Simulation summary

r2SCAN predicts that Ta2CrB6 (P6/mmm) has an abs(C_Q) for Cr of 11.1 MHz and a highest nuclear quadrupole resonance frequency of chromium of 5.53 MHz.

r2SCAN gives LaAu2Al3 (No. 191) an abs(C_Q) for Al of 2.81 MHz and a highest nuclear quadrupole resonance frequency of aluminum of 0.802 MHz.

r2SCAN predicts that BaRuGe3 (No. 107) has an abs(C_Q) for Ru of 42.5 MHz and a highest nuclear quadrupole resonance frequency of ruthenium of 12.8 MHz.

r2SCAN predicts that Sc3Ni2IrSn3 (No. 189) has an abs(C_Q) for Ni of 20.8 MHz, a highest nuclear quadrupole resonance frequency of nickel of 10.4 MHz, a Sn-site V_zz of 10.7 ×10²¹ V/m² and a Sn-site field-gradient asymmetry parameter of 0.48.

r2SCAN gives Ni5GaB (No. 123) an abs(C_Q) for B of 0.273 MHz and a highest nuclear quadrupole resonance frequency of boron of 0.137 MHz.

r2SCAN predicts that ZrPd6Zn (No. 123) has an abs(C_Q) for Zn of 0.780 MHz and a highest nuclear quadrupole resonance frequency of zinc of 0.234 MHz.

r²SCAN+U gives Ac3Cu2RuO9 (C2/m) an abs(C_Q) for Ru of 51.5 MHz and a highest nuclear quadrupole resonance frequency of ruthenium of 15.4 MHz.

r²SCAN+rVV10 gives BaAg2HfS4 (No. 23) an abs(C_Q) for S of 9.12 MHz and a highest nuclear quadrupole resonance frequency of sulfur of 4.57 MHz.

r²SCAN+rVV10 predicts that Sr6AsN2I3 (No. 12) has an abs(C_Q) for N of 0.488 MHz and a highest nuclear quadrupole resonance frequency of nitrogen of 0.376 MHz.

r2SCAN predicts that Ba2Sr3Si7 (No. 189) has an abs(C_Q) for Sr of 7.70 MHz and a highest nuclear quadrupole resonance frequency of strontium of 1.21 MHz.

r²SCAN+rVV10 predicts that CsTlCaCl6 (P312) has an abs(C_Q) for Cl of 24.3 MHz and a highest nuclear quadrupole resonance frequency of chlorine of 12.3 MHz.

r2SCAN predicts that Cu3ScTe3 (No. 148) has an abs(C_Q) for Cu of 7.78 MHz, a highest nuclear quadrupole resonance frequency of copper of 4.43 MHz, a Te-site V_zz of 7.54 ×10²¹ V/m² and a Te-site field-gradient asymmetry parameter of 0.10.

r²SCAN+rVV10 gives CsKCd2As2 (No. 99) an abs(C_Q) for K of 2.55 MHz, a highest nuclear quadrupole resonance frequency of potassium of 1.28 MHz, a Cd-site V_zz of 0.95 ×10²¹ V/m² and a Cd-site field-gradient asymmetry parameter of 0.88.

r2SCAN gives K4Zn2GeSi (Amm2) an abs(C_Q) for Ge of 6.40 MHz, a highest nuclear quadrupole resonance frequency of germanium of 1.07 MHz, a Si-site V_zz of 0.47 ×10²¹ V/m² and a Si-site field-gradient asymmetry parameter of 0.90.

r²SCAN+U predicts that Ba2ZrWO6 (I4/mmm) has an abs(C_Q) for Zr of 11.8 MHz, a highest nuclear quadrupole resonance frequency of zirconium of 3.53 MHz, a W-site V_zz of -16.2 ×10²¹ V/m² and a W-site field-gradient asymmetry parameter of 0.00.

r²SCAN+rVV10 predicts that Na5EuTaAs4 (Cc) has an abs(C_Q) for Ta of 540 MHz and a highest nuclear quadrupole resonance frequency of tantalum of 115 MHz.

r2SCAN predicts that Cs2KZn2F7 (No. 139) has an abs(C_Q) for K of 0.036 MHz, a highest nuclear quadrupole resonance frequency of potassium of 0.018 MHz, a Zn-site V_zz of -3.07 ×10²¹ V/m², a Zn-site field-gradient asymmetry parameter of 0.00, an abs(C_Q) for Zn of 9.06 MHz and a highest nuclear quadrupole resonance frequency of zinc of 2.72 MHz.

r2SCAN predicts that SrHfAs2 (No. 166) has an abs(C_Q) for Hf of 314 MHz, a highest nuclear quadrupole resonance frequency of hafnium of 67.4 MHz, an As-site V_zz of -1.59 ×10²¹ V/m², an As-site field-gradient asymmetry parameter of 0.00, an abs(C_Q) for As of 11.9 MHz and a highest nuclear quadrupole resonance frequency of arsenic of 5.97 MHz.

r2SCAN predicts that Pd2ZrSn (No. 194) has an abs(C_Q) for Zr of 24.4 MHz, a highest nuclear quadrupole resonance frequency of zirconium of 7.33 MHz, a Sn-site V_zz of 18.2 ×10²¹ V/m² and a Sn-site field-gradient asymmetry parameter of 0.00.

r2SCAN gives VCrInC (No. 164) an abs(C_Q) for Cr of 5.96 MHz, a highest nuclear quadrupole resonance frequency of chromium of 2.98 MHz, an In-site V_zz of -21.6 ×10²¹ V/m², an In-site field-gradient asymmetry parameter of 0.00, an abs(C_Q) for In of 403 MHz and a highest nuclear quadrupole resonance frequency of indium of 67.2 MHz.

r2SCAN gives Sc4GaO (No. 63) an abs(C_Q) for O of 0.810 MHz and a highest nuclear quadrupole resonance frequency of oxygen of 0.235 MHz.

r2SCAN gives Ra3MgTa2O9 (No. 164) an abs(C_Q) for Ta of 250 MHz and a highest nuclear quadrupole resonance frequency of tantalum of 53.5 MHz.

r2SCAN predicts that Y3PdCu2Al3 (No. 189) has an abs(C_Q) for Al of 3.59 MHz and a highest nuclear quadrupole resonance frequency of aluminum of 1.07 MHz.

r²SCAN+rVV10 predicts that LiBaLaCl6 (No. 163) has an abs(C_Q) for Ba of 3.37 MHz, a highest nuclear quadrupole resonance frequency of barium of 1.69 MHz, a La-site V_zz of 3.19 ×10²¹ V/m², a La-site field-gradient asymmetry parameter of 0.00, an abs(C_Q) for La of 15.9 MHz and a highest nuclear quadrupole resonance frequency of lanthanum of 3.41 MHz.